Within DFT-HSE06, Al3 Co1 Ta4 (space group Cm) is found to have a cell volume of 263.1 Å³ and a number of formula units Z of 2.
Within DFT-r2SCAN, ScCu4Ag (space group F-43m) is found to have a cell volume (24 atoms) of 332.6 Å³.
Within DFT-r2SCAN, Cu2 Mg1 Zr1 (space group Fm-3m) is found to have a cell volume of 255.7 Å³, a number of atoms in the cell of 16 and a volume per atom of 15.98 Å³.
Within revTPSS, Pb4S2SeTe (space group C2/m) is found to have a cell volume of 459.8 Å³ and a number of formula units Z of 2.